Simulation summary

hexagonal LaAgHg (P6̄m2)
functional: r2SCAN
unscreened free-carrier plasma energy ħω_p: 4.16 eV
lowest bare plasma energy over all polarisations: 3.73 eV
energy of the lowest-lying plasmon: 10.73 eV
localised surface plasmon Q factor (−ε_1/ε_2) for 633 nm light: 1.1
total solar absorptance of an opaque surface: 35 %
daylight transmission at 10 nm thickness: 40 %

orthorhombic In₅Te₃ (Cmcm)
functional: r2SCAN+rVV10
unscreened free-carrier plasma energy ħω_p: 2.78 eV
lowest bare plasma energy over all polarisations: 2.12 eV
energy of the lowest-lying plasmon: 12.76 eV
total solar absorptance of an opaque surface: 42 %
daylight transmission at 10 nm thickness: 13 %
bandwidth of hyperbolic dispersion: 0.00 eV

RhPd2In4 (I4/mmm)
functional: r2SCAN
unscreened free-carrier plasma energy ħω_p: 6.23 eV
lowest bare plasma energy over all polarisations: 6.02 eV
energy of the lowest-lying plasmon: 11.64 eV
total solar absorptance of an opaque surface: 37 %
daylight transmission at 10 nm thickness: 38 %
bandwidth of hyperbolic dispersion: 0.00 eV

hexagonal Ti₄GaSiC₂ (P6̄m2)
functional: r2SCAN
unscreened free-carrier plasma energy ħω_p: 3.62 eV
lowest bare plasma energy over all polarisations: 2.91 eV
energy of the lowest-lying plasmon: 17.21 eV
total solar absorptance of an opaque surface: 47 %
daylight transmission at 10 nm thickness: 26 %
bandwidth of hyperbolic dispersion: 0.00 eV

cubic HfMoMn₄ (F4̄3m)
functional: r2SCAN
unscreened free-carrier plasma energy ħω_p: 1.69 eV
energy of the lowest-lying plasmon: 17.68 eV
total solar absorptance of an opaque surface: 42 %
daylight transmission at 10 nm thickness: 17 %
mean interband ε″ (800–2500 nm): 42

rhombohedral YPd₄Zn₂Al (R3̄m)
functional: r2SCAN
unscreened free-carrier plasma energy ħω_p: 6.04 eV
lowest bare plasma energy over all polarisations: 4.87 eV
energy of the lowest-lying plasmon: 12.57 eV
localised surface plasmon Q factor (−ε_1/ε_2) for 633 nm light: 0.86
total solar absorptance of an opaque surface: 32 %
daylight transmission at 10 nm thickness: 42 %

rhombohedral Ca₂RhP (R3m)
functional: r2SCAN+rVV10
unscreened free-carrier plasma energy ħω_p: 4.05 eV
lowest bare plasma energy over all polarisations: 1.09 eV
energy of the lowest-lying plasmon: 3.73 eV
width of the transparency window above the plasmon: 0.00 eV
localised surface plasmon Q factor (−ε_1/ε_2) for 633 nm light: 0.50
total solar absorptance of an opaque surface: 43 %

tetragonal La₄GeTe₃ (I4/mmm)
functional: r2SCAN+rVV10
unscreened free-carrier plasma energy ħω_p: 3.62 eV
lowest bare plasma energy over all polarisations: 3.29 eV
energy of the lowest-lying plasmon: 10.51 eV
total solar absorptance of an opaque surface: 63 %
daylight transmission at 10 nm thickness: 51 %
bandwidth of hyperbolic dispersion: 0.00 eV

orthorhombic WCrCoIr (Pmmm)
functional: r2SCAN
unscreened free-carrier plasma energy ħω_p: 5.39 eV
lowest bare plasma energy over all polarisations: 5.02 eV
energy of the lowest-lying plasmon: 15.44 eV
total solar absorptance of an opaque surface: 36 %
daylight transmission at 10 nm thickness: 9 %
bandwidth of hyperbolic dispersion: 0.00 eV

tetragonal Ca₂Ni₃AlAs₄ (P4̄m2)
functional: r2SCAN
unscreened free-carrier plasma energy ħω_p: 3.30 eV
lowest bare plasma energy over all polarisations: 2.10 eV
energy of the lowest-lying plasmon: 16.79 eV
total solar absorptance of an opaque surface: 53 %
daylight transmission at 10 nm thickness: 36 %
bandwidth of hyperbolic dispersion: 0.00 eV

hexagonal YNi₆Ge₄ (P6̄m2)
functional: r2SCAN
unscreened free-carrier plasma energy ħω_p: 3.17 eV
lowest bare plasma energy over all polarisations: 2.93 eV
energy of the lowest-lying plasmon: 17.98 eV
total solar absorptance of an opaque surface: 45 %
daylight transmission at 10 nm thickness: 28 %
bandwidth of hyperbolic dispersion: 0.00 eV

rhombohedral NbNi₄Zn₃ (R3̄m)
functional: r2SCAN
unscreened free-carrier plasma energy ħω_p: 3.72 eV
energy of the lowest-lying plasmon: 15.19 eV
total solar absorptance of an opaque surface: 41 %
daylight transmission at 10 nm thickness: 15 %
bandwidth of hyperbolic dispersion: 0.00 eV
mean interband ε″ (800–2500 nm): 34

monoclinic La₄AsTe₂S (P2/m)
functional: r2SCAN+rVV10
unscreened free-carrier plasma energy ħω_p: 2.91 eV
lowest bare plasma energy over all polarisations: 2.28 eV
energy of the lowest-lying plasmon: 10.86 eV
total solar absorptance of an opaque surface: 58 %
daylight transmission at 10 nm thickness: 70 %
bandwidth of hyperbolic dispersion: 0.16 eV

orthorhombic Sr₂Pd₂Zn (Immm)
functional: r2SCAN
unscreened free-carrier plasma energy ħω_p: 4.67 eV
lowest bare plasma energy over all polarisations: 3.88 eV
energy of the lowest-lying plasmon: 7.15 eV
localised surface plasmon Q factor (−ε_1/ε_2) for 633 nm light: 0.37
total solar absorptance of an opaque surface: 42 %
daylight transmission at 10 nm thickness: 42 %

orthorhombic BaCaZn₁₀ (Pmmm)
functional: r2SCAN
unscreened free-carrier plasma energy ħω_p: 5.04 eV
lowest bare plasma energy over all polarisations: 3.94 eV
energy of the lowest-lying plasmon: 11.17 eV
localised surface plasmon Q factor (−ε_1/ε_2) for 633 nm light: 0.26
total solar absorptance of an opaque surface: 31 %
daylight transmission at 10 nm thickness: 16 %

orthorhombic Sc₂TaRu₃ (Cmmm)
functional: r2SCAN
unscreened free-carrier plasma energy ħω_p: 5.17 eV
lowest bare plasma energy over all polarisations: 4.97 eV
energy of the lowest-lying plasmon: 12.61 eV
total solar absorptance of an opaque surface: 47 %
daylight transmission at 10 nm thickness: 21 %
bandwidth of hyperbolic dispersion: 0.00 eV

Sr2N (R-3m)
functional: r2SCAN+rVV10
unscreened free-carrier plasma energy ħω_p: 2.62 eV
lowest bare plasma energy over all polarisations: 1.00 eV
energy of the lowest-lying plasmon: 1.27 eV
interband absorption edge: 1.54 eV
width of the transparency window above the plasmon: 0.27 eV
total solar absorptance of an opaque surface: 69 %

tetragonal Sc₂Mn₃RhSi₄ (P4̄m2)
functional: r2SCAN
unscreened free-carrier plasma energy ħω_p: 2.60 eV
energy of the lowest-lying plasmon: 18.64 eV
total solar absorptance of an opaque surface: 46 %
daylight transmission at 10 nm thickness: 25 %
bandwidth of hyperbolic dispersion: 0.00 eV
mean interband ε″ (800–2500 nm): 37

Ta5NbRu6 (Immm)
functional: r2SCAN
unscreened free-carrier plasma energy ħω_p: 3.77 eV
lowest bare plasma energy over all polarisations: 3.30 eV
energy of the lowest-lying plasmon: 15.32 eV
total solar absorptance of an opaque surface: 42 %
daylight transmission at 10 nm thickness: 14 %
bandwidth of hyperbolic dispersion: 0.00 eV

monoclinic Y₂Zn₃Al (Cm)
functional: r2SCAN
unscreened free-carrier plasma energy ħω_p: 3.43 eV
lowest bare plasma energy over all polarisations: 3.16 eV
energy of the lowest-lying plasmon: 13.33 eV
localised surface plasmon Q factor (−ε_1/ε_2) for 633 nm light: 0.31
total solar absorptance of an opaque surface: 43 %
daylight transmission at 10 nm thickness: 34 %

monoclinic Pt₄GeSi₃ (Pm)
functional: r2SCAN
unscreened free-carrier plasma energy ħω_p: 4.66 eV
lowest bare plasma energy over all polarisations: 4.37 eV
energy of the lowest-lying plasmon: 20.04 eV
total solar absorptance of an opaque surface: 50 %
daylight transmission at 10 nm thickness: 28 %
bandwidth of hyperbolic dispersion: 0.00 eV

hexagonal Th₇Ru₃ (P6₃mc)
functional: r2SCAN
unscreened free-carrier plasma energy ħω_p: 2.04 eV
lowest bare plasma energy over all polarisations: 1.80 eV
energy of the lowest-lying plasmon: 12.94 eV
localised surface plasmon Q factor (−ε_1/ε_2) for 633 nm light: 0.42
total solar absorptance of an opaque surface: 31 %
daylight transmission at 10 nm thickness: 17 %

NbFe4Al3 (P4/mmm)
functional: r2SCAN
unscreened free-carrier plasma energy ħω_p: 3.65 eV
lowest bare plasma energy over all polarisations: 1.75 eV
energy of the lowest-lying plasmon: 19.68 eV
total solar absorptance of an opaque surface: 47 %
daylight transmission at 10 nm thickness: 21 %
bandwidth of hyperbolic dispersion: 0.00 eV

Y2InAlC (P4/mmm)
functional: r2SCAN
unscreened free-carrier plasma energy ħω_p: 2.89 eV
lowest bare plasma energy over all polarisations: 2.84 eV
energy of the lowest-lying plasmon: 14.06 eV
localised surface plasmon Q factor (−ε_1/ε_2) for 633 nm light: 0.02
total solar absorptance of an opaque surface: 45 %
daylight transmission at 10 nm thickness: 23 %

tetragonal La₂ScCu₃Ge₄ (P4̄m2)
functional: r2SCAN
unscreened free-carrier plasma energy ħω_p: 2.57 eV
lowest bare plasma energy over all polarisations: 0.99 eV
energy of the lowest-lying plasmon: 14.28 eV
total solar absorptance of an opaque surface: 47 %
daylight transmission at 10 nm thickness: 21 %
bandwidth of hyperbolic dispersion: 0.20 eV

orthorhombic MgIr₄B₃ (Pmmm)
functional: r2SCAN
unscreened free-carrier plasma energy ħω_p: 5.11 eV
lowest bare plasma energy over all polarisations: 3.46 eV
total solar absorptance of an opaque surface: 49 %
daylight transmission at 10 nm thickness: 35 %
bandwidth of hyperbolic dispersion: 0.00 eV
mean interband ε″ (800–2500 nm): 17

rhombohedral BaAu₉In₂ (R3̄m)
functional: r2SCAN
unscreened free-carrier plasma energy ħω_p: 4.28 eV
lowest bare plasma energy over all polarisations: 4.06 eV
localised surface plasmon Q factor (−ε_1/ε_2) for 633 nm light: 0.40
total solar absorptance of an opaque surface: 33 %
daylight transmission at 10 nm thickness: 30 %
bandwidth of hyperbolic dispersion: 0.00 eV

Rh3ZnC (Pm-3m)
functional: r2SCAN
unscreened free-carrier plasma energy ħω_p: 4.15 eV
energy of the lowest-lying plasmon: 14.40 eV
localised surface plasmon Q factor (−ε_1/ε_2) for 633 nm light: 0.11
total solar absorptance of an opaque surface: 43 %
daylight transmission at 10 nm thickness: 20 %
mean interband ε″ (800–2500 nm): 24

tetragonal NiPt₃ (I4/mmm)
functional: r2SCAN
unscreened free-carrier plasma energy ħω_p: 6.05 eV
lowest bare plasma energy over all polarisations: 5.71 eV
localised surface plasmon Q factor (−ε_1/ε_2) for 633 nm light: 0.82
total solar absorptance of an opaque surface: 25 %
daylight transmission at 10 nm thickness: 17 %
bandwidth of hyperbolic dispersion: 0.00 eV

orthorhombic Y₃Rh₄Zn₄ (Immm)
functional: r2SCAN
unscreened free-carrier plasma energy ħω_p: 3.58 eV
lowest bare plasma energy over all polarisations: 2.86 eV
energy of the lowest-lying plasmon: 13.13 eV
localised surface plasmon Q factor (−ε_1/ε_2) for 633 nm light: 0.23
total solar absorptance of an opaque surface: 36 %
daylight transmission at 10 nm thickness: 18 %

tetragonal Ni₆SnSi (P4/mmm)
functional: r2SCAN
unscreened free-carrier plasma energy ħω_p: 1.98 eV
energy of the lowest-lying plasmon: 18.10 eV
localised surface plasmon Q factor (−ε_1/ε_2) for 633 nm light: 0.61
total solar absorptance of an opaque surface: 34 %
daylight transmission at 10 nm thickness: 22 %
bandwidth of hyperbolic dispersion: 0.00 eV

cubic CrAg₇ (Fm3̄m)
functional: r2SCAN
unscreened free-carrier plasma energy ħω_p: 6.45 eV
localised surface plasmon Q factor (−ε_1/ε_2) for 633 nm light: 1.7
total solar absorptance of an opaque surface: 19 %
daylight transmission at 10 nm thickness: 38 %
mean interband ε″ (800–2500 nm): 39